r2SCAN meta-GGA gives ScMgCu$_2$Ga$_2$ in P$\bar{3}$m1 an interband contribution to ε$_2$ at 3 eV of 14 and an interband contribution to ε$_2$ at 5 eV of 8.2. r2SCAN meta-GGA predicts that MgZnSi in Pnma has an interband contribution to ε$_2$ at 0.5 eV of 13, an interband contribution to ε$_2$ at 0.75 eV of 10, an interband contribution to ε$_2$ at 1 eV of 6.2, an interband contribution to ε$_2$ at 1.25 eV of 7.0, an interband contribution to ε$_2$ at 1.5 eV of 13 and an interband contribution to ε$_2$ at 2 eV of 28. r2SCAN meta-GGA predicts that EuZn$_2$P$_2$ in P$\bar{3}$m1 has an interband contribution to ε$_2$ at 3 eV of 9.7 and an interband contribution to ε$_2$ at 5 eV of 14. r2SCAN meta-GGA gives MgIn2Ga4 in Cmmm an interband contribution to ε$_2$ at 0.5 eV of 143, an interband contribution to ε$_2$ at 0.75 eV of 119, an interband contribution to ε$_2$ at 1 eV of 87, an interband contribution to ε$_2$ at 1.25 eV of 63, an interband contribution to ε$_2$ at 1.5 eV of 44 and an interband contribution to ε$_2$ at 2 eV of 22. r2SCAN meta-GGA predicts that Y$_3$Cu$_2$Zn$_7$ in R$\bar{3}$m has an interband contribution to ε$_2$ at 0.5 eV of 124, an interband contribution to ε$_2$ at 0.75 eV of 66, an interband contribution to ε$_2$ at 1 eV of 36, an interband contribution to ε$_2$ at 1.25 eV of 23, an interband contribution to ε$_2$ at 1.5 eV of 15 and an interband contribution to ε$_2$ at 2 eV of 8.3. r2SCAN meta-GGA predicts that SmCuIn in P$\bar{6}$2m has an interband contribution to ε$_2$ at 3 eV of 15 and an interband contribution to ε$_2$ at 5 eV of 7.1. r2SCAN meta-GGA gives RhPd in P3m1 an interband contribution to ε$_2$ at 3 eV of 13 and an interband contribution to ε$_2$ at 5 eV of 4.2. r2SCAN meta-GGA predicts that ScZr$_4$Ni$_5$Sn$_5$ in R3m has an interband contribution to ε$_2$ at 0.5 eV of 14, an interband contribution to ε$_2$ at 0.75 eV of 4.2, an interband contribution to ε$_2$ at 1 eV of 2.6, an interband contribution to ε$_2$ at 1.25 eV of 4.0, an interband contribution to ε$_2$ at 1.5 eV of 13 and an interband contribution to ε$_2$ at 2 eV of 19. r2SCAN meta-GGA predicts that CsNa$_2$Ge$_{17}$ in Fd$\bar{3}$m has an interband contribution to ε$_2$ at 3 eV of 16 and an interband contribution to ε$_2$ at 5 eV of 14. r2SCAN meta-GGA predicts that Hf$_3$Rh$_2$Au$_3$ in P$\bar{6}$2m has an interband contribution to ε$_2$ at 0.5 eV of 67, an interband contribution to ε$_2$ at 0.75 eV of 43, an interband contribution to ε$_2$ at 1 eV of 46, an interband contribution to ε$_2$ at 1.25 eV of 38, an interband contribution to ε$_2$ at 1.5 eV of 22 and an interband contribution to ε$_2$ at 2 eV of 16. r2SCAN+rVV10 gives CuNb$_2$Te$_4$ in P3m1 an interband contribution to ε$_2$ at 3 eV of 11 and an interband contribution to ε$_2$ at 5 eV of 8.4. r2SCAN meta-GGA predicts that ScRh$_4$ZnIn$_2$ in P4/mmm has an interband contribution to ε$_2$ at 0.5 eV of 23, an interband contribution to ε$_2$ at 0.75 eV of 25, an interband contribution to ε$_2$ at 1 eV of 28, an interband contribution to ε$_2$ at 1.25 eV of 25, an interband contribution to ε$_2$ at 1.5 eV of 25 and an interband contribution to ε$_2$ at 2 eV of 22. r2SCAN meta-GGA gives Sc$_4$GeC$_2$Sb in P$\bar{6}$m2 an interband contribution to ε$_2$ at 0.5 eV of 9.2, an interband contribution to ε$_2$ at 0.75 eV of 24, an interband contribution to ε$_2$ at 1 eV of 11, an interband contribution to ε$_2$ at 1.25 eV of 16, an interband contribution to ε$_2$ at 1.5 eV of 20 and an interband contribution to ε$_2$ at 2 eV of 16.